Task: estimate the r²SCAN+rVV10 result for La5IrS4 [I4/mmm, No. 139] (remark: metallic, and in good metals electrons carry most of the heat).
Answer: ratio of bulk modulus to shear modulus 2.06, P-wave velocity VP 4.56 km s⁻¹, shear wave velocity 2.48 km s⁻¹, mean sound velocity vm 2.76 km s⁻¹, Debye temperature (ΘD) 279 K and minimal lattice thermal conductivity (k_min) 0.61 W/mK

Task: estimate the r2SCAN result for HfTaSb [I4/mmm, No. 139].
Answer: ħω_p 3.29 eV, root mean square (RMS) electron velocity on the Fermi surface 4.73 ×10⁵ m/s, ρ0λ product 22.7 ×10⁻¹⁶ Ω m², lowest plasma frequency ωp 2.23 eV, ωp,max 3.70 eV and ρ0λ along the best axis 18.2 ×10⁻¹⁶ Ω m²

Task: estimate the r²SCAN+rVV10 result for P-43m Cu3VS4(110) on C2/m Zn2V2O7(021).
Answer: shortest nearest-neighbor distance across the interface 1.86 Å and interface dipole Δ -0.908 eV

Q: What does a dielectric-dependent hybrid with spin–orbit coupling give for BaSnO3/YLuO3 on YLuO3(001)?
A: The valence band step from the second layer to the first layer is -1.036 eV, the theoretical band gap of the first layer is 3.351 eV and the theoretical band gap of the second layer is 6.357 eV.